r2SCAN+U predicts that Cr2Al3Fe3O12 [R-3] has a conventional cell volume (hexagonal axes) of 1133 Å³ and a number of formula units Z of 6.

HSE06 gives Sn2Au2Ni [P-6m2] a conventional cell volume of 95.34 Å³, a number of formula units Z of 1 and a volume per atom of 19.07 Å³.

PBEsol gives HfAl2SrO6 [R32] a conventional cell volume (hexagonal axes, Z = 3) of 306.4 Å³ and a volume per atom of 10.21 Å³.

PBE gives AlGa2As3 [P3m1] a conventional cell volume of 143.1 Å³ and a number of atoms in the cell of 6.

Stillinger-Weber (force field) predicts that Zn3SeTe2 [Imm2] has a conventional cell volume of 317.4 Å³ and a number of atoms in the cell of 12.

SevenNet-l3i5 (machine-learned potential) predicts that CoMn [P-6m2] has a conventional cell volume (Z = 1) of 20.68 Å³ and a volume per atom of 10.34 Å³.

PBE+D3(BJ) predicts that montroydite (mercuric oxide) [Pnma] has a conventional cell volume (8 atoms) of 135.5 Å³.

PBEsol gives Cd2CaP2 [P-3m1] a conventional cell volume of 108.5 Å³ and a number of atoms in the cell of 5.

PBE gives InCdScO4 [R3m] a conventional cell volume (hexagonal axes) of 299.0 Å³ and a number of formula units Z of 3.

PBEsol gives SnHo3N [Pm-3m] a conventional cell volume of 103.9 Å³ and a number of atoms in the cell of 5.

r2SCAN gives Ta2Ti2Sc9C11 [P-1] a conventional cell volume (24 atoms) of 320.4 Å³ and a volume per atom of 13.35 Å³.

SevenNet-0 (machine-learned potential) gives Ni2PtSi6 [P-3m1] a conventional cell volume (9 atoms) of 127.7 Å³.